Computed values

- La on top of InP(110): r2SCAN meta-GGA interfacial energy -3.66 J m-2
- KYb(CO3)2 in C2/c: r2SCAN meta-GGA effective density of states in the valence band at 300 K 1.1e+20 per cm³, ΔE to next VB (same spin) 0.05 eV, energy spacing ΔE between the α- and β-spin valence-band tops 0.18 eV
- Mg5Zn2O7 in Cmc21: HSE06 hybrid DFT computed minimum direct band gap 4.37 eV, ρ_calc 3.65 g/cc, decomposition energy (negative if stable) 62 meV per atom
- cubic strontium platinum fluoride (SrPtF6) in Fm-3m, +3% biaxial strain in the (001) plane: HSE06 hybrid DFT computed smallest direct gap 4.788 eV, strain energy per atom 12.15 meV per atom, direction-averaged in-plane stress σ_ip (positive for tension) 3.197 GPa
- monoclinic Na4LiIO6 in C2/m: r2SCAN meta-GGA absolute value of the nuclear quadrupole coupling constant of iodine 102 MHz, highest I NQR frequency 30.6 MHz
- cubic K2MnF6: r2SCAN+U principal EFG component V_zz at the K site 0.00 ×10²¹ V/m², principal EFG component V_zz at the Mn site 0.00 ×10²¹ V/m², principal EFG component V_zz at the F site 12.4 ×10²¹ V/m², η_Q(F) 0.00
- monoclinic strontium zirconium titanium oxide (Sr2ZrTiO6) in C2/m, +0.8% biaxial strain in the (001) plane: r2SCAN meta-GGA strain energy per atom 1.608 meV per atom, direction-averaged in-plane stress σ_ip (positive for tension) 2.473 GPa
- monoclinic Ag2HgGeSe2S2 in C2: r2SCAN+rVV10 ρ_calc 6.07 g/cc, decomposition energy (negative if stable) 19 meV per atom, cohesive energy E_c 3.09 eV atom⁻¹